* BaSr3Mg2As2P2 (Cm): PET-OMAD-S (machine-learned potential) transverse speed of sound in a polycrystal 2.516 km/s, elastic Debye temperature 273.4 K